[PET-OMAD-S (machine-learned potential)] NbW2Si6 (C2/m): conventional cell volume = 246.7 Å³, number of formula units Z = 2, volume per atom = 13.70 Å³
[HSE06+D3(BJ)] C2H6Mg (P2_1/c): conventional cell volume = 295.8 Å³, number of atoms in the cell = 36
[DFT-r2SCAN] Cs2Li3MgAs2 (P3m1): conventional cell volume (8 atoms) = 252.6 Å³
[DFT-PBEsol] CoCu (Pmmn): conventional cell volume (Z = 2) = 43.36 Å³
[DFT-PBE] BaSrZr2O6 (P4/mmm): conventional cell volume = 148.0 Å³, number of atoms in the cell = 10
[DFT-r2SCAN] BaZnTi2N4 (R-3m): conventional cell volume (hexagonal axes) = 281.8 Å³, number of formula units Z = 3
[DFT-r2SCAN] Sc2MgAl (P4/mmm): conventional cell volume = 84.32 Å³, number of atoms in the cell = 4
[SevenNet-l3i5 (machine-learned potential)] zircon-type YAsO4 (I4_1/amd): conventional cell volume = 327.5 Å³, number of atoms in the cell = 24
[revPBE] SiGe (P6_3/mmc): conventional cell volume = 74.93 Å³, number of formula units Z = 2, volume per atom = 18.73 Å³
[MACE-MPA-0 (machine-learned potential)] CsCl-type LaIn (Pm-3m): conventional cell volume = 61.90 Å³, number of atoms in the cell = 2
[DFT-HSE06] Sn2Pb9Si (P3m1): conventional cell volume = 463.5 Å³, number of atoms in the cell = 12, volume per atom = 38.62 Å³
[DFT-PBEsol] Al3AgSn (Cm): conventional cell volume = 185.7 Å³, number of atoms in the cell = 10
[DFT-r2SCAN] Ti4WC5 (R-3m): conventional cell volume (hexagonal axes) = 304.8 Å³, number of formula units Z = 3
[DFT-PBE] Ca2BeSi3N6 (P1): conventional cell volume = 131.9 Å³, number of formula units Z = 1
[AM05] VPO3 (R3m) (remark: not the ground state): conventional cell volume (hexagonal axes) = 186.7 Å³, number of formula units Z = 3
[r²SCAN+rVV10] Cs3AuPb2Ge2 (Pmmn): conventional cell volume = 643.2 Å³, number of formula units Z = 2
[r²SCAN+rVV10] CuAu2TiSe4 (R-3m): conventional cell volume (hexagonal axes) = 490.1 Å³, number of atoms in the cell = 24
[DFT-r2SCAN] SrPr7Nb8O32 (C2): conventional cell volume = 1319 Å³, number of formula units Z = 2
[r²SCAN+U] FeCrO3 (R3c): conventional cell volume (hexagonal axes, Z = 6) = 297.6 Å³, volume per atom = 9.920 Å³
[HISS] ordered Sn0.5Ge0.5 (F-43m): conventional cell volume = 225.0 Å³, number of atoms in the cell = 8
[DFT-r2SCAN] ScGeSbO6 (P312): conventional cell volume (Z = 1) = 99.81 Å³
[r²SCAN+D3(BJ)] NbWS3Se (Cm): conventional cell volume = 465.7 Å³, number of atoms in the cell = 24
[DFT-r2SCAN] NbFeRh2 (P4/mmm): conventional cell volume (Z = 1) = 58.12 Å³
[PBE+D4] In (I4/mmm): conventional cell volume = 52.16 Å³, number of atoms in the cell = 2, volume per atom = 26.08 Å³